First-principles data

Formula & Symmetry & Case & Method & Mean in-plane tensile surface stress [N/m] \\
\hline
rhombohedral perovskite LaCuO$_3$(11$\bar{2}$0) & - & top layer 2 O, then O & r²SCAN & 1.6 \\
rock-salt lead telluride(111) & - & top layer a half-occupied layer of Pb, then Te & r2SCAN+rVV10 & 0.3 \\
Ce$_4$Ni$_6$Al$_{23}$(001) & C2/m, No. 12 & top layer 2 Al, then Al & r²SCAN & 2.6 \\
V$_3$SiC(130) & Cmcm, No. 63 & top layer Si, then V & r²SCAN & 2.5 \\
La5Ru3Al2 & I213 & (110) surface, ending in half a plane of LaRu over La & r²SCAN & 0.8 \\
Ni$_2$GeSi(100) & P2$_1$/m, No. 11 & top layer a half-occupied layer of Ni, then Si & r²SCAN & 2.2 \\
LaNiSb & P63/mmc & (0001) surface, ending in half a plane of La over NiSb & r²SCAN & -0.1 \\
Y$_3$Rh$_2$AgIn$_3$(10$\bar{1}$0) & P$\bar{6}$2m, No. 189 & top layer a half-occupied layer of YAgIn, then In & r²SCAN & 1.2 \\